First-principles data

crystal	space group	system	theory	remark	result
Ag2VO6As	P-1, no. 2	fluorine at the oxygen position (F(O)), on the 2i (0.17, 1.0, 0.26) site	HSE	-	(+/0) defect level above the top of the valence band 1.83 eV; (+/0) defect level below the bottom of the conduction band 1.08 eV; (0/-) defect level above the top of the valence band 2.20 eV; (0/-) defect level below the bottom of the conduction band 0.71 eV
triclinic tungstic oxide	-	sulfur at the oxygen position (S(O)), on the 2i (0.22, 0.03, 1.01) site	r2SCAN with HSE06 band edges	further charges may be stable	(2+/0) defect level above the top of the valence band 2.33 eV; (2+/0) defect level below the bottom of the conduction band 0.64 eV